At the r2SCAN level, the (110) C$_2$CoN$_7$Sr$_6$ surface (space group P2$_1$2$_1$2) (top layer Sr, then N, from the bulk band edges) (remark: The ionisation energy lies outside the usual range, so it may be wrong) shows a CBM depth below vacuum of 0.74 eV. According to r2SCAN+rVV10, the (100) C$_4$H$_6$HgN$_8$ surface (space group I4$_1$/a) (top layer half a layer of N, then CH, from the bulk band edges) has a CBM depth below vacuum of 2.81 eV. At the r2SCAN+rVV10 level, the (103) AsS$_3$Sc surface (space group Pnma) (top layer S, then As, S, 2 S, S, ScS and ScAs, from the bulk band edges) shows a CBM depth below vacuum of 4.82 eV. At the HSE06 level, the (100) surface of C4H16I4N2O2Pb (space group P21/c) (ending in OH over H, H and H, from the bulk band edges) shows a CBM depth below vacuum of 3.30 eV. At the r2SCAN level, the (103) BaMn$_2$P$_2$ surface (space group I4/mmm) (top layer Mn, then P, from the bulk band edges) shows a CBM depth below vacuum of 3.01 eV. According to r2SCAN, the (100) melilite-type Be$_2$F$_7$LiNa$_2$ surface (top layer LiF, then F, from the bulk band edges) has a CBM depth below vacuum of 1.02 eV. At the HSE06 level, the (100) surface of Al2S3 (space group C2/m) (22.3 Å film) shows a CBM depth below vacuum of 4.19 eV. According to HISS, the (001) surface of VNbO4 (space group I41/a) (12.6 Å film) has a CBM depth below vacuum of 3.74 eV. At the r2SCAN level, the (101) AsO$_8$Sc$_2$V surface (space group I$\bar{4}$m2) (top layer Sc, then 2 O, O and VO, from the bulk band edges) shows a CBM depth below vacuum of 3.24 eV. At the r2SCAN+U level, the (10$\bar{1}$7) Ga$_2$MgMnO$_6$ surface (space group R3) (top layer O, then Mg (out of MgGa), O and Mn, from the bulk band edges) shows a CBM depth below vacuum of 4.43 eV. At the PBEsol level, the (10$\bar{1}$1) CHf$_2$N$_4$ surface (space group P$\bar{3}$m1) (11.3-Å-thick slab) shows a CBM depth below vacuum of 2.91 eV. At the r2SCAN+rVV10 level, the (001) BaPd$_2$Se$_4$ surface (space group P2$_1$/m) (top layer BaSe, then Se, from the bulk band edges) shows a CBM depth below vacuum of 2.92 eV. According to r2SCAN+rVV10, the (20$\bar{1}$) Cu$_2$Hf$_3$Se$_8$Tl$_2$ surface (space group C2/m) (top layer Tl, then Se, from the bulk band edges) has a CBM depth below vacuum of 3.76 eV. According to r2SCAN+rVV10, the (011) BaCuDyTe$_3$ surface (space group Cmcm) (top layer Cu, then Te, from the bulk band edges) (remark: 4f levels left out) has a CBM depth below vacuum of 4.29 eV. According to r2SCAN, the (010) AsGa$_4$N$_2$P surface (space group Cm) (5.3-Å-thick slab) has a CBM depth below vacuum of 4.37 eV. At the HSE06 level, the (102) Bi$_2$BrEuO$_4$ surface (space group P4/mmm) (top layer O, then O and Bi, from the bulk band edges) shows a CBM depth below vacuum of 4.09 eV.